With r²SCAN+U, we obtain for Mn2CrO4 in P-1 a volume per atom of 11.0 Å^3/atom.

With r²SCAN, we obtain for cubic Ga₄Ni₃ in Ia-3d, cubic a DOS at E_F of 0.39 per eV per atom.